Computed values

## HfZr3N2 in P-3m1
DFT-r2SCAN results
bulk elastic modulus: 163 GPa